First-principles data

compound  space group  theory  result
orthorhombic FeAs4  C2221  r²SCAN shifted to the HSE06 gap  calculated onset above band gap 0.15 eV; onset of direct absorption at 10 per μm 1.99 eV; direct absorption at 589 nm 26 per μm; efficiency of an ideal solar cell 0.5 μm thick by direct absorption 25.8 %
tetragonal Ni3Cu  P4/mmm  DFT-PBEsol  lowest optical phonon at the zone centre (negative if imaginary) 149.6 cm⁻¹
tetragonal ScCoIrB2  I-4m2  DFT-r2SCAN  states at Fermi level with spin-orbit coupling 0.39 per eV per atom; cohesive energy with spin-orbit coupling 6.14 eV/atom
RhPt2Si6  Immm  DFT-r2SCAN  bulk modulus 173 GPa
cubic Sc3Tl(110)  Pm-3m  DFT-r2SCAN  surface energy 1.42 J/m²
rhombohedral PbBi2O4  R-3m  HSE06+D3  calculated least direct gap 2.95 eV; density 8.58 g/cm³; energy above competing phases 160 meV/atom
rhombohedral Na4TlY3O8  R-3m  DFT-r2SCAN  mean Bader charge (Na) 0.87 e; mean Bader charge (Tl) 1.45 e; mean Bader charge (Y) 2.16 e; mean Bader charge (O) -1.43 e
tetragonal Sr2Pt4Ga3Ge  P-4m2  DFT-r2SCAN  field gradient Vzz (Sr) 0.88 ×10²¹ V/m²; field gradient's asymmetry (Sr) 0.47; quadrupole coupling size (Sr) 6.48 MHz; highest NQR line (Sr) 1.06 MHz; field gradient Vzz (Ge) -4.47 ×10²¹ V/m²; field gradient's asymmetry (Ge) 0.00